formula  symmetry  functional  result
TiV12Mo6  P-1  r²SCAN  ΔH_f -0.07 eV/atom
Zr6MnSi2  P-62m  r²SCAN  bulk modulus B_0 111 GPa
ZrNbN2  Pbcm  r²SCAN  density of electronic states at ε_F 0.32 per eV per atom
Zr4Co3Si  Pm  r²SCAN  Curie point T_c 153 K; T_MFA 217 K; total magnon bandwidth W_mag 179 meV